Calculated properties

crystal  theory  remark  n(1550 nm)
amorphous As27Ge25Te48  r²SCAN with HSE06's shift  a learned potential made the glass  4.215
non-crystalline As18P9Se52Te21  r²SCAN with HSE06's shift  a learned potential made the glass  3.173
amorphous Si29Se40Te31  r²SCAN with HSE06's shift  a learned potential made the glass  2.395
non-crystalline Ge22Sb20Se10Te48  r²SCAN with HSE06's shift  a learned potential made the glass  4.337